Simulation summary

| compound | space group | functional | remark | result |
|---|---|---|---|---|
| AlCu<sub>2</sub> | Immm, No. 71 | PET-MAD-S 1.6 (machine-learned potential) | doubtful: it relaxed to a cell whose proportions differ from the given one's by over 8% | unit cell volume 73.58 Å³; number of formula units Z 2 |
| AgBiLiLuTe4 | No. 10 | PET-MAD-S 1.6 (machine-learned potential) | - | unit cell volume (Z = 1) 231.4 Å³; volume per atom 28.93 Å³ |
| Tl2MnO3 | P1 | r2SCAN+U | - | unit cell volume 223.1 Å³; number of formula units Z 2; volume per atom 18.59 Å³ |
| TiWAu | P4/nmm | r²SCAN | - | unit cell volume (6 atoms) 97.74 Å³ |
| K5AuO2Se | P4/mmm | MACE-MPA-0 (machine-learned potential) | - | unit cell volume (9 atoms) 261.1 Å³ |
| Cl<sub>2</sub>I<sub>2</sub>Th | Imma, No. 74 | r2SCAN+rVV10 | - | unit cell volume (Z = 4) 665.0 Å³ |
| hcp elemental tin | P6<sub>3</sub>/mmc, No. 194 | LDA | - | unit cell volume 52.28 Å³; number of atoms in the cell 2 |
| HgCdSBr | Cmmm | rev-vdW-DF2 | - | unit cell volume (32 atoms) 876.5 Å³ |
| B2Al4N3As3 | P3m1 | r2SCAN+rVV10+SOC | - | unit cell volume (Z = 1) 164.8 Å³ |
| CsRbPa2Se6 | Fm-3m | r2SCANh | - | unit cell volume 1325 Å³; number of atoms in the cell 40; volume per atom 33.13 Å³ |
| cubic perovskite strontium tin oxide | - | LDA | - | unit cell volume 65.74 Å³; number of atoms in the cell 5 |
| Mg<sub>3</sub>Pb<sub>3</sub>S<sub>4</sub>Se<sub>2</sub> | Cm, No. 8 | PBEsol | - | unit cell volume (Z = 2) 542.7 Å³ |
| Mn2Fe2Cu | P4/nmm | r²SCAN | - | unit cell volume 127.0 Å³; number of formula units Z 2; volume per atom 12.70 Å³ |
| Cu<sub>6</sub>Rh | Fmmm, No. 69 | r²SCAN | - | unit cell volume 336.1 Å³; number of atoms in the cell 28 |
| BaIrLa<sub>2</sub> | R-3m, No. 166 | r2SCAN+SOC | - | unit cell volume (hexagonal axes, 12 atoms) 497.5 Å³; volume per atom 41.46 Å³ |
| Ag2PO3F | C2/c | r²SCAN | - | unit cell volume 752.1 Å³; number of formula units Z 8 |
| LiCa2NTe | C2/m | PET-OMAD-S+D3(BJ) (machine-learned potential) | - | unit cell volume (Z = 2) 187.1 Å³; volume per atom 18.71 Å³ |
| Al<sub>3</sub>Ga<sub>6</sub>InP<sub>10</sub> | P1, No. 1 | HSE06 | - | unit cell volume 417.9 Å³; number of formula units Z 1 |
| MoSi2-type Zr2Pd | I4/mmm | PET-OMat-S (machine-learned potential) | - | unit cell volume (Z = 2) 120.8 Å³ |
| As<sub>2</sub>MgO<sub>6</sub> | P-31m, No. 162 | HSE06 | - | unit cell volume 89.37 Å³; number of atoms in the cell 9 |
| Mg3ZnO4 | P-6m2 | HSE06 | - | unit cell volume 88.82 Å³; number of formula units Z 1 |
| YZrZn2 | Amm2 | HSE06 | - | unit cell volume 169.3 Å³; number of atoms in the cell 8 |
| CdSbO2I | P21/m | HSE06 | - | unit cell volume (Z = 2) 210.7 Å³ |
| Si<sub>3</sub>SrY | Cmcm, No. 63 | r²SCAN | - | unit cell volume 446.8 Å³; number of formula units Z 4 |